## Nb4PdAg [Cmmm]
r2SCAN+SOC results
unit-cell volume (12 atoms): 205.7 Å³

## orthorhombic Ga2 Mg1 Pd5 [Fmmm, no. 69]
PET-OMat-S (machine-learned potential) results
unit-cell volume: 489.0 Å³
number of atoms in the cell: 32

## tetragonal Ca1 Pt1 Si3 [I4mm, no. 107]
r²SCAN results
unit-cell volume (Z = 2): 175.8 Å³

## trigonal Ag1 Au2 Mg1 Zn2 [P-3m1, no. 164]
r²SCAN results
unit-cell volume (6 atoms): 98.46 Å³
volume per atom: 16.41 Å³

## B3N2Sb [P-4m2]
HSE06 results
unit-cell volume (12 atoms): 112.9 Å³
volume per atom: 9.408 Å³

## tetragonal Al1 Ga1 Se4 Zn1 [I-4, no. 82]
SevenNet-0 (machine-learned potential) results
unit-cell volume: 350.3 Å³
number of atoms in the cell: 14

## Chevrel-phase ErMo6Se8
r²SCAN results
unit-cell volume (hexagonal axes, 45 atoms): 919.4 Å³

## monoclinic Bi1 I6 Li2 Y1 [P21/m, no. 11]
r2SCAN+D4 results
unit-cell volume (20 atoms): 779.2 Å³
volume per atom: 38.96 Å³

## BiSbSe3 [R3m]
PET-OMAD-S (machine-learned potential) results
unit-cell volume (hexagonal axes, Z = 3): 383.8 Å³
volume per atom: 25.59 Å³

## rhombohedral Al2 B2 Ga1 Sb5 [R3m, no. 160]
PET-MAD-S 1.6 (machine-learned potential) results
unit-cell volume (hexagonal axes, 30 atoms): 737.8 Å³
volume per atom: 24.59 Å³

## tetragonal Cu4 S4 Ti1 [I-42m, no. 121]
HSE06 results
unit-cell volume: 318.8 Å³
number of formula units Z: 2
volume per atom: 17.71 Å³

## tetragonal Mn1 Nb7 [I4/mmm, no. 139]
HSE06 results
unit-cell volume (Z = 2): 270.8 Å³

## TiOF2 [P4/mbm]
r2SCAN+rVV10 results
unit-cell volume (Z = 2): 106.1 Å³
volume per atom: 13.26 Å³

## LiZnCl3 [Cmc21]
rVV10 results
unit-cell volume (Z = 4): 435.3 Å³

## tetragonal Al2 P4 Sn1 Zn1 [I-4, no. 82]
HSE06+D3 results
unit-cell volume: 333.1 Å³
number of atoms in the cell: 16

## SrPb4Te5 [Immm]
r2SCAN+rVV10 results
unit-cell volume: 696.6 Å³
number of formula units Z: 2
volume per atom: 34.83 Å³

## TaNiGa [Cmcm]
r²SCAN results
unit-cell volume: 331.0 Å³
number of formula units Z: 8

## rhombohedral Se2 Sn1 Zn1 [R-3m, no. 166]
PET-MAD-S 1.6 (machine-learned potential) results
unit-cell volume (hexagonal axes, Z = 3): 272.0 Å³

## AlB2-type TaB2
GGA-PBE results
unit-cell volume (3 atoms): 27.62 Å³

## monoclinic S4 Sr1 Y2 [P2/m, no. 10]
r²SCAN results
unit-cell volume (7 atoms): 190.2 Å³

## Hg3HfTe2F6 [P-3m1]
r2SCAN+rVV10 results
unit-cell volume: 255.4 Å³
number of formula units Z: 1

## W3MoSi8 [Cmmm]
GGA-PBE results
unit-cell volume (24 atoms): 328.5 Å³

## trigonal Ti2CH [P3m1, no. 156]
r²SCAN results
unit-cell volume (4 atoms): 40.92 Å³

## tetragonal Al4 Cu1 Ru1 [I422, no. 97]
r²SCAN results
unit-cell volume (Z = 2): 181.8 Å³